Compound	Space group	Theory	Result
YCu	Pm-3m	r2SCAN+D3	unit cell volume 40.64 Å³; number of atoms in the cell 2
Na$_{2}$MgSiO$_{4}$	Pna2$_{1}$	r²SCAN	unit cell volume (32 atoms) 404.8 Å³
Ta$_{2}$Ti$_{3}$Nb$_{4}$	Fmmm	r²SCAN	unit cell volume (36 atoms) 637.4 Å³
hexagonal bismuth niobium telluride BiNbTe₄	P6̄m2, hexagonal	PBE+D3(BJ)	unit cell volume 167.8 Å³; number of atoms in the cell 6; volume per atom 27.96 Å³